Computed values

MS1 predicts that β1-Cu3Al (+1% [111] uniaxial strain) has a density of electronic states g(E) within roughly 0.2 eV on either side of the Fermi level of 0.260 states/eV per atom, a mean magnitude of the group velocity on the Fermi surface of 12.01 10⁵ m/s, an E(ε) − E(0) of 0.550 meV atom⁻¹ and a uniaxial tensile stress (negative in compression) of 2.911 GPa.

DFT-r2SCAN predicts that LuIrAl (P-62m) has a density of electronic states g(E) within roughly 0.2 eV on either side of the Fermi level of 0.560 states/eV per atom, a shear modulus (VRH average) of 41.92 GPa, a VRH Young's modulus of 114.3 GPa, an elastic stiffness constant C11 of 184.2 GPa, an elastic stiffness constant C12 of 106.0 GPa and an elastic stiffness constant C13 of 122.5 GPa.

r2SCAN+SOC predicts that the (100) surface of TiMo8 (C2/m) (12.0 Å film) has a density of electronic states g(E) within roughly 0.2 eV on either side of the Fermi level of 0.592 states/eV per atom.

DFT-HSE06 gives Ta2HfVN4 (P4mm) (at the lattice parameters of Ta2NbVN4) a density of electronic states g(E) within roughly 0.2 eV on either side of the Fermi level of 0.350 states/eV per atom.